Simulation summary

| formula | symmetry | method | oxygen p-band centre (occupied states only) [eV] |
|---|---|---|---|
| Nb6Si2O11 | P-3m1 | DFT (r2SCAN) | -6.75 |